## monoclinic RuPS (No. 14)
r2SCAN results
second-order elastic constant C11: 373 GPa
second-order elastic constant C12: 78.0 GPa
second-order elastic constant C13: 84.2 GPa
second-order elastic constant C22: 443 GPa
second-order elastic constant C23: 70.9 GPa
second-order elastic constant C33: 385 GPa

## Cd3SiO5 (P4/nmm), electrons
r2SCAN with spin–orbit coupling results
largest ratio of power factor to scattering time at 300 K: 2.2 ×10¹⁰ W/(m K² s)
largest ratio of power factor to scattering time at 600 K: 6.0 ×10¹⁰ W/(m K² s)
largest ratio of power factor to scattering time at 900 K: 11 ×10¹⁰ W/(m K² s)

## rhombohedral NiCu4 (No. 166)
r2SCAN results
Ni 3d orbital occupancy per atom: 8.9
Ni 3d-band center vs. E_F (occupied states): -1.73 eV
Cu 3d orbital occupancy per atom: 9.8
Cu 3d-band center vs. E_F (occupied states): -3.03 eV

## tetragonal Li2AlBSe4 (No. 82)
PBEsol results
average electron effective mass: 0.42 mₑ

## triclinic C9H16B9NO (No. 2)
r2SCAN+rVV10 results
shear modulus μ: 5.9 GPa
Young modulus: 15.2 GPa
Poisson ratio (ν): 0.28
mass density: 1.32 g/cm3
bulk modulus under hydrostatic loading: 10.9 GPa
universal anisotropy index A^U: 1.3

## tetragonal InBi(001)/rhombohedral MgCN2(01-12)
r2SCAN+rVV10 results
remark: this method failed a lab check: work of separation
work of separation per unit area: 0.285 J/m^2

## tetragonal Zr5Co2Au (No. 140)
r2SCAN results
magnetic moment per atom: 0.00 μ_B/atom

## orthorhombic HfPdSb (No. 62)
r2SCAN results
ρλ figure of merit along the worst transport axis: 48.2 ×10⁻¹⁶ Ω m²

## NbCrN (P4/nmm), +1.6% biaxial strain in the (100) plane, other dimensions held
LDA results
near-Fermi-level density of states (DOS, window half-width ≈ 0.2 eV): 0.387 states/eV per atom

## triclinic PtC6N4H12Cl2 (No. 2)
r2SCAN+rVV10 results
Bader partial charge averaged over Pt sites: 0.85 e
Bader partial charge averaged over C sites: 0.79 e
Bader partial charge averaged over N sites: -1.34 e
Bader partial charge averaged over H sites: 0.07 e
Bader partial charge averaged over Cl sites: -0.52 e

## rhombohedral Gd6WO12 (No. 148), V_W× defect, μ_W at the W-rich limit
r2SCAN results
defect formation enthalpy ΔH_f: 15.73 eV

## monoclinic Lu4HfZrN6 (No. 12)
SOGGA11 results
remark: doubtful: it includes the strain energy of another functional's geometry
mixing enthalpy with respect to P-3m1 Lu2HfN3 and P-3m1 Lu2ZrN3: -0.763 meV per atom

## rhombohedral CdZnTe2 (No. 160), Te_Zn defect
DD-RSH-CAM results
remark: further charges may be stable
trap level E_t − E_v (2+/+): 0.13 eV
trap depth E_c − E_t (2+/+): 1.98 eV
trap level E_t − E_v (+/0): 0.50 eV
trap depth E_c − E_t (+/0): 1.62 eV
trap level E_t − E_v (0/2−): 1.43 eV
trap depth E_c − E_t (0/2−): 0.69 eV

## Ti3VIn2C2 (P3m1)
r2SCAN results
first-neighbor distance r(V–C): 2.06 angstrom
first-neighbor distance r(Ti–C): 2.11 angstrom
first-neighbor distance r(V–In): 2.93 angstrom
first-neighbor distance r(Ti–In): 3.02 angstrom

## Ni2Si on Ge(110)
r2SCAN with HSE06 band edges results
E_c − E_F at the interface: 0.553 eV
E_F − E_v at the interface: 0.0996 eV

## trigonal YPdTeO6 (No. 163)
r2SCAN shifted to the HSE06 gap results
static refractive index n(0): 2.14
electronic dielectric constant: 4.56
index of refraction at 589 nm: 2.31
long-wavelength birefringence: 0.231
birefringence (λ = 589 nm): 0.370
photon energy hν at the 1 per micron onset of direct absorption: 2.24 eV